Be2MgSe3 (#9), at 300 K / r²SCAN / lattice thermal conductivity 19 W/(m K) / isotopically pure lattice thermal conductivity 22 W/(m K) / lattice thermal conductivity in 100 nm grains 8.8 W/(m K) / lattice thermal diffusivity 11 mm²/s / isochoric heat capacity 1.76 MJ/(m³ K) / heat capacity weighted anharmonic linewidth percent of frequency 0.60
ytterbium oxyselenide (0001) (#164), outermost layer O, subsurface Yb / r²SCAN / surface energy 1.11 J/m2
copper(I) tetrabromoaluminate (#112), aluminum-site titanium / r²SCAN+rVV10 with HSE06 band edges / zero phonon line (electron capture at charge +1) 2.67 eV / relaxation energy (electron capture at charge +1) 0.22 eV / mean phonon energy (electron capture at charge +1) 23 meV / lower bound on the Huang Rhys factor (electron capture at charge +1) 9.6 / classical barrier to nonradiative capture (electron capture at charge +1) 6.66 eV / emission peak if radiative (electron capture at charge +1) 2.45 eV
Ni5GeGa (#123) / TM / density of states within about 0.2 eV of the Fermi level 0.905 states/eV per atom
WHfS2Te2 (P-3m1), -0.5% biaxial strain in the (0001) plane / r²SCAN+D3(BJ) / lattice constant a 3.299 Å / lattice constant c 28.09 Å / density 8.554 g/cm³ / mean distance to the nearest neighbour 2.667 Å / shortest distance from Hf to its first shell of neighbours 2.898 Å / longest distance from Hf to its first shell of neighbours 2.898 Å
Ga3IrY2 (#8) / r²SCAN / nearest neighbours (Ir–Ga) 2.52 Å / nearest neighbours (Ga–Ga) 2.56 Å / nearest neighbours (Y–Ga) 3.01 Å
LaRhPb (P-62m) / r²SCAN / unscreened plasma energy of free electrons 2.85 eV / least unscreened plasma energy over polarisations 2.68 eV / lowest plasmon 12.68 eV / sunlight absorbed by an opaque piece 47 % / daylight through a 10 nm film 23 % / width of hyperbolic range 0.00 eV
IST (#71), at 0.5 GPa / SevenNet-0 (machine-learned potential) / lowest optical phonon at the zone centre (negative if imaginary) 13.56 cm⁻¹
ZnCm6Si2S14 (#143) / r²SCAN / sizes of spin moments (with spin-orbit coupling, Cm) 6.53 μB
V2CoRh3 (Cmmm) / r²SCAN (remark: metallic, and in good metals electrons carry most of the heat) / bulk over shear modulus 1.88 / longitudinal sound speed 6.21 km/s / transverse sound speed 3.47 km/s / mean sound speed 3.86 km/s / Debye temperature 488 K / minimum lattice thermal conductivity 1.3 W/(m K)
ZrO2 (P42/nmc), interstitial Ni / HSE (remark: further charges may be stable) / transition level above valence band (+1/0) 4.86 eV / transition level below conduction band (+1/0) 0.86 eV
InScF4 (#15), self-localized hole / r²SCAN / trapping energy 0.72 eV / level above valence band 2.08 eV / distortion energy 1.36 eV / hopping barrier 0.04 eV
Al2Ru3Ta (#123) / r²SCAN / absorption of a small sphere in water (400 to 700 nm) 8.6 μm²/μm³ / absorption of a small sphere in water (700 to 1350 nm) 6.9 μm²/μm³
InAuPdTi (#216) / r²SCAN / formation energy -0.48 eV/atom
MnScInTe3 (Cmcm) / r²SCAN+rVV10 / mean Bader basin volume (Mn) 14.8 Å³ / mean Bader basin volume (Sc) 12.0 Å³ / mean Bader basin volume (In) 28.5 Å³ / mean Bader basin volume (Te) 39.7 Å³
Hg5O4Br2 (#72) / r²SCAN / nearest neighbours (Hg–O) 2.04 Å / nearest neighbours (Hg–Br) 3.02 Å